formula, symmetry, case, method, remark, result
ordered Mg0.75Hg0.25S, Cmmm, -, PBEsol+D3(BJ), -, lowest optical phonon frequency at Γ (imaginary shown as negative) 69.23 cm-1
Sr2Ni4SbAs3, P-4m2, -, r²SCAN, -, DOS at the Fermi level 0.61 per eV per atom
PuNi5, P6/mmm, -, r²SCAN, -, "CIELAB lightness L* 84; colour parameter a* -3; CIELAB b* (+ yellow, − blue) 4; C* 5"
CaCuN, P42/mmc, interstitial nitrogen (N_i), HSE, further charges may be stable, transition level ε(0/−) measured from the VBM 1.23 eV; transition level ε(0/−) measured down from the CBM 0.15 eV
Li2MnPtO6, C2, -, HSE, -, calculated min. direct gap 0.96 eV
a-C53B28Si19 (2.455 g/cm3), -, -, r2SCAN+rVV10, a learned potential made the glass, "constant-volume specific heat (harmonic approximation, 100 K) 0.161 J g⁻¹ K⁻¹; constant-volume specific heat (harmonic approximation, 150 K) 0.343 J g⁻¹ K⁻¹; constant-volume specific heat (harmonic approximation, 200 K) 0.532 J g⁻¹ K⁻¹; constant-volume specific heat (harmonic approximation, 250 K) 0.705 J g⁻¹ K⁻¹; constant-volume specific heat (harmonic approximation, 300 K) 0.856 J g⁻¹ K⁻¹; constant-volume specific heat (harmonic approximation, 400 K) 1.09 J g⁻¹ K⁻¹"
Ir5ZnIn2B2, P4/mbm, -, r²SCAN, -, density of states at the Fermi energy including spin-orbit interaction 0.14 per eV per atom
Sc2MgRh4Ga, P4/mmm, -, r²SCAN, -, interband part of Im ε(ω) at a photon energy of 0.5 eV 52; interband part of Im ε(ω) at a photon energy of 0.75 eV 43; interband part of Im ε(ω) at a photon energy of 1 eV 36; interband part of Im ε(ω) at a photon energy of 1.25 eV 33; interband part of Im ε(ω) at a photon energy of 1.5 eV 26; interband part of Im ε(ω) at a photon energy of 2 eV 15
ordered W0.5Mo0.5Pt, Pmm2, -, PET-OMAD-S (machine-learned potential), -, lowest optical phonon frequency at Γ (imaginary shown as negative) 88.37 cm-1
LaRh(BO3)2, R-3, -, HSE, -, calculated bandgap energy 3.80 eV
NbPtGe, Pnma, "(001) surface, ending in Nb over Ge", r²SCAN, -, work function Φ 4.53 eV
(310) Sc5SiS4 surface, I4/m, -, r²SCAN, -, work function Φ 3.09 eV
MgZrIrIn, F-43m, carbon substituting for indium (C_In), r2SCAN with HSE06 band edges, -, number of singly occupied orbitals in the 0 charge state 1; number of singly occupied orbitals in the -1 charge state 0.00
Cd3BeO4, Pmn21, -, r²SCAN, -, "m*_h,a 0.83 m0; b-axis hole mass m_h,b 2.4 m0; hole eff. mass (c direction) 3.6 m0"
LaIrSe3, Pnma, Ir-193 Mossbauer data, r²SCAN, -, chemical isomer shift of Ir relative to iridium metal -0.98 mm/s
Sn5(PO4)6, R-3, -, r2SCAN shifted to the HSE06 gap, -, direct absorption edge (α = 1 μm⁻¹) 5.64 eV; calculated offset of the absorption onset above the band gap 0.33 eV; direct absorption edge (α = 10 μm⁻¹) 5.65 eV; absorption coefficient at 589 nm from direct transitions 0.00 per μm; theoretical maximum power conversion efficiency of a 0.5 μm thick solar cell from direct absorption 0.0 %
TaNbSe5, P4/nmm, -, GGA-PBEsol, -, atomic volume 28.5 A^3/atom
C6H5IN2O2, P-1, -, r2SCAN + spin-orbit coupling, -, valence-band spin-splitting energy 0.00 meV; valence-band linear Rashba/Dresselhaus spin-splitting coefficient 0.00 eV Å; spin splitting of the conduction band 0.00 meV; conduction-band spin-splitting constant α 0.00 eV Å
FeCoPtNi, Pmmm, -, vdW-DF, -, calculated bandgap energy 0.00 eV
ScInGaN3, C2, "neutral Sc-on-In antisite (site 1 of 2), 36-atom cell", HSE12s, -, calculated largest gap near E_F 3.290 eV; calculated HOMO-LUMO gap 3.290 eV
VFeNi6, P4/mmm, -, r²SCAN, -, electron occupation of the 3d subshell per vanadium atom 3.9; DOS-weighted average of E − E_F over occupied V 3d states -2.98 eV; electron occupation of the 3d subshell per iron atom 6.5; DOS-weighted average of E − E_F over occupied Fe 3d states -4.01 eV; electron occupation of the 3d subshell per nickel atom 8.8; DOS-weighted average of E − E_F over occupied Ni 3d states -2.47 eV
TlSrInCl6, P-31c, -, r2SCAN+rVV10 shifted to the HSE06 gap, -, n(E ⊥ c) at 589 nm 1.81; refractive index n_c at 589 nm 1.79
LiBaAs, P-6m2, barium antisite on the lithium site (Ba_Li), HSE, -, transition level ε(+/0) measured from the VBM 1.22 eV; transition level ε(+/0) measured down from the CBM 0.00 eV
Mg3Au4Sn, Im-3m, "gallium substituting for tin (Ga_Sn), 1 out of 4", r²SCAN, -, "near-Fermi-level density of states (DOS, window half-width ≈ 0.4 eV) 0.275 states/eV per atom"